compound; symmetry; method; result
chalcopyrite MgSiAs2; -; PBEsol, harmonic; "lowest zone-centre optic phonon wavenumber calculated with PBEsol (negative when imaginary) 71 cm⁻¹; highest Γ-point phonon frequency without LO-TO splitting (PBEsol) 389 cm⁻¹; PBEsol frequency of the softest cell-doubling mode (negative values denote imaginary modes) 52 cm⁻¹; PBEsol frequency of the most unstable phonon mode (negative, or 0 if no mode is unstable) 0 cm⁻¹; top of the phonon spectrum calculated with PBEsol 418 cm⁻¹; average phonon frequency (PBEsol) 221 cm⁻¹"
MoCuBeB2; I-4m2; PBEsol, harmonic; "lowest zone-centre optic phonon wavenumber calculated with PBEsol (negative when imaginary) 197 cm⁻¹; highest Γ-point phonon frequency without LO-TO splitting (PBEsol) 883 cm⁻¹; PBEsol frequency of the softest cell-doubling mode (negative values denote imaginary modes) 92 cm⁻¹; PBEsol frequency of the most unstable phonon mode (negative, or 0 if no mode is unstable) 0 cm⁻¹; maximum phonon frequency (PBEsol) 883 cm⁻¹; average phonon frequency (PBEsol) 404 cm⁻¹"